compound; space group; system; method; average isomer shift relative to CaSnO3 or SnO2 [mm/s]
Mg4Pd5Sn4; R3m; 119Sn Mössbauer spectrum; DFT-r2SCAN; 1.75
Sn3Ni12Sb; P4/mmm; Sn-119 Moessbauer spectrometry; DFT-r2SCAN; 1.40